Simulation summary

Calculations on triclinic SbTe₄Ti in P1, #1 with r2SCAN+rVV10 yield a volume of the unit cell (Z = 12) of 2245 Å³.
With r²SCAN, we obtain for rhombohedral AgAl₂InSc₄ in R3̄m, #166 a conventional cell volume (hexagonal axes, Z = 3) of 489.1 Å³ and a volume per atom of 20.38 Å³.
With PBEsol, we obtain for trigonal AlAs₃N₃P in P3m1, #156 a unit cell volume (8 atoms) of 134.6 Å³.
With r²SCAN, we obtain for monoclinic Be₂GeN₄Si in Pc, #7 a volume of the unit cell (16 atoms) of 140.0 Å³.
Calculations on monoclinic Cu₂PS₈Sb in C2, #5 with PET-OMAD-S+D3(BJ) (machine-learned potential) yield a unit cell volume of 523.5 Å³, a number of atoms in the cell of 24 and a volume per atom of 21.81 Å³.
Calculations on tetragonal BiInO₂S in P4mm, #99 with r2SCAN+D3(BJ) yield a volume of the unit cell (Z = 1) of 90.88 Å³.
Calculations on monoclinic Au₅In in P2/m, #10 with r²SCAN yield a unit cell volume of 108.6 Å³ and a number of atoms in the cell of 6.
With MS-PBEl, we obtain for trigonal Pt₃Si₂ in P3̄m1, #164 a volume of the unit cell of 78.39 Å³ and a number of atoms in the cell of 5.
With r2SCAN+U, we obtain for orthorhombic GaO₅PtY in Pbam, #55 a unit cell volume (Z = 4) of 369.9 Å³.
With PET-OMAD-S (machine-learned potential), we obtain for TaAgCu4 in F-43m a cell volume (24 atoms) of 312.2 Å³.
With PBEsol, we obtain for hexagonal Al₃IrSc₃Si₂ in P6̄2m, #189 a conventional cell volume of 150.9 Å³ and a number of formula units Z of 1.
Calculations on trigonal CHf₂ in P3̄m1, #164 with vdW-DF2 yield a unit cell volume of 51.42 Å³, a number of atoms in the cell of 3 and a volume per atom of 17.14 Å³.